Computed values

crystal; case; method; largest lasting moment of a d shell in the paramagnet [μB]; largest instantaneous moment of a d shell [μB]; mass enhancement of the quasiparticles
Cu3Au-type InNi3; +3% shear strain between [001] and [110]; PBEsol+DMFT; 0.202; 1.000; 1.897